| Compound | Space group | Functional | Result |
|---|---|---|---|
| ScTi₉N₉ | P-1 | DFT (r2SCAN) | cell volume 192.5 Å³; number of formula units Z 1 |
| CdHgSe2 | Cm | GAM | cell volume (16 atoms) 515.5 Å³ |